Simulation summary

* potassium tetrabromopalladate(II) (K2PdBr4) (#123): r2SCAN+rVV10 absolute value of eQV_zz/h at the bromine nucleus 271 MHz, highest NQR transition frequency for Br 136 MHz